With r2SCAN+rVV10, we obtain for monoclinic NaAgBiCl₆ [No. 15] a band center ε_3p − E_VBM of occupied Cl states of -1.91 eV. With r2SCAN+rVV10, we obtain for monoclinic K₂Sn₂S₅ [No. 15] a band center ε_3p − E_VBM of occupied S states of -1.74 eV. With r2SCAN+rVV10, we obtain for Na3ScSb2Te6 [C2/m] a band center ε_5s − E_VBM of occupied Te states of -10.81 eV, a number of electrons in occupied 5p states per Te atom of 4.7 and a band center ε_5p − E_VBM of occupied Te states of -2.23 eV. With r2SCAN+U, we obtain for RbCdUBr6 [P-31c] a band center ε_5f − E_VBM of occupied U states of -0.08 eV, a number of electrons in occupied 4p states per Br atom of 5.5 and a band center ε_4p − E_VBM of occupied Br states of -3.26 eV. Calculations on orthorhombic Sr₅Ga₂As₆ [No. 55] with r2SCAN+rVV10 yield a band center ε_4p − E_VBM of occupied As states of -2.19 eV. Calculations on triclinic CuTiPS₅ [No. 2] with r2SCAN+rVV10 yield a band center ε_3p − E_VBM of occupied S states of -3.12 eV. With r2SCAN+U, we obtain for monoclinic Cs₂RbPuBr₆ [No. 14] a band center ε_5f − E_VBM of occupied Pu states of -0.56 eV, a number of electrons in occupied 4p states per Br atom of 5.5 and a band center ε_4p − E_VBM of occupied Br states of -1.87 eV. With DFT (r2SCAN), we obtain for rhombohedral Cs₃(B₁₂H₁₂)Cl [No. 166] a band center ε_3p − E_VBM of occupied Cl states of -0.17 eV. Calculations on orthorhombic CaCeCuSe₃ [No. 63] with r2SCAN+rVV10 yield a band center ε_4p − E_VBM of occupied Se states of -3.42 eV. Calculations on monoclinic Ca₃Ce₂TiAs₆ [No. 12] with DFT (r2SCAN) yield a band center ε_4s − E_VBM of occupied As states of -9.77 eV, a number of electrons in occupied 4p states per As atom of 4.1 and a band center ε_4p − E_VBM of occupied As states of -1.71 eV. Calculations on monoclinic Ba₂CaSnS₄ [No. 10] with r2SCAN+rVV10 yield a band center ε_3p − E_VBM of occupied S states of -2.22 eV. With r2SCAN+rVV10, we obtain for orthorhombic CsAg₂TaS₄ [No. 40] a band center ε_3p − E_VBM of occupied S states of -2.64 eV. With r2SCAN+rVV10, we obtain for monoclinic Hg₂Sb₃Br [No. 15] a band center ε_4p − E_VBM of occupied Br states of -1.93 eV. Calculations on monoclinic AcBrCl₂ [No. 6] with r2SCAN+rVV10 yield a band center ε_3p − E_VBM of occupied Cl states of -1.65 eV. With DFT (r2SCAN), we obtain for tetragonal FeGa₂Se₄ [No. 111] a band center ε_4p − E_VBM of occupied Se states of -3.17 eV. Calculations on trigonal RbSrUBr₆ [No. 163] with r2SCAN+U yield a band center ε_4p − E_VBM of occupied Br states of -3.27 eV. With r2SCAN+U+rVV10, we obtain for cubic perovskite TlMnCl₃ [No. 221] a band center ε_3p − E_VBM of occupied Cl states of -1.95 eV. With r2SCAN+rVV10, we obtain for orthorhombic CsMgPuSe₃ [No. 63] a band center ε_4p − E_VBM of occupied Se states of -2.32 eV. Calculations on SrLaAuSe3 [Pnma] with r2SCAN+rVV10 yield a band center ε_4p − E_VBM of occupied Se states of -2.33 eV. Calculations on monoclinic Rb₃Ba₂PaTe₆ [No. 12] with r2SCAN+rVV10 yield a band center ε_5f − E_VBM of occupied Pa states of -0.58 eV, a number of electrons in occupied 5s states per Te atom of 1.8, a band center ε_5s − E_VBM of occupied Te states of -9.39 eV, a number of electrons in occupied 5p states per Te atom of 4.9 and a band center ε_5p − E_VBM of occupied Te states of -1.03 eV. With r2SCAN+rVV10, we obtain for Cs2InGaBr6 [Fm-3m] a band center ε_4s − E_VBM of occupied Ga states of -3.49 eV, a number of electrons in occupied 4p states per Ga atom of 1.1, a number of electrons in occupied 4p states per Br atom of 5.5 and a band center ε_4p − E_VBM of occupied Br states of -2.68 eV. With r2SCAN+rVV10, we obtain for tetragonal RbPdPS₄ [No. 140] a band center ε_3p − E_VBM of occupied S states of -2.84 eV. With DFT (r2SCAN), we obtain for orthorhombic LiCuZrSeS₂ [No. 63] a band center ε_3p − E_VBM of occupied S states of -3.69 eV. With r2SCAN+rVV10, we obtain for Rb3SbS3 [P213] a band center ε_3p − E_VBM of occupied S states of -1.22 eV. With r2SCAN+U, we obtain for CsLiPuBr6 [P-31c] a band center ε_4p − E_VBM of occupied Br states of -1.00 eV. With DFT (r2SCAN), we obtain for tetragonal Cu₂MnHfS₄ [No. 121] a band center ε_3p − E_VBM of occupied S states of -3.74 eV. Calculations on monoclinic LaZnInTe₃ [No. 11] with r2SCAN+rVV10 yield a band center ε_5s − E_VBM of occupied In states of -3.29 eV, a number of electrons in occupied 5p states per In atom of 1.1, a number of electrons in occupied 5s states per Te atom of 1.7, a band center ε_5s − E_VBM of occupied Te states of -10.84 eV, a number of electrons in occupied 5p states per Te atom of 4.6 and a band center ε_5p − E_VBM of occupied Te states of -2.27 eV. With r2SCAN+rVV10, we obtain for CsRbWS4 [P21/m] a band center ε_3p − E_VBM of occupied S states of -1.73 eV. With r2SCAN+U, we obtain for monoclinic K₂NaNpCl₆ [No. 14] a band center ε_3p − E_VBM of occupied Cl states of -3.11 eV. With r2SCAN+rVV10, we obtain for tetragonal K₃NaSn₃Se₈ [No. 125] a band center ε_4p − E_VBM of occupied Se states of -1.58 eV. Calculations on monoclinic In₂CrGeSe₆ [No. 15] with r2SCAN+rVV10 yield a band center ε_4s − E_VBM of occupied Ge states of -7.60 eV, a number of electrons in occupied 4p states per Ge atom of 2.1, a number of electrons in occupied 4p states per Se atom of 4.5 and a band center ε_4p − E_VBM of occupied Se states of -2.97 eV. Calculations on triclinic Pb₂AuI₇ [No. 2] with r2SCAN+rVV10 yield a band center ε_5p − E_VBM of occupied I states of -1.56 eV.